Simulation summary

| crystal | symmetry | functional | unit cell volume [Å³] | number of atoms in the cell |
|---|---|---|---|---|
| tetragonal SrCa2PSb | P4mm | PBE0-1/3 | 174.2 | 5 |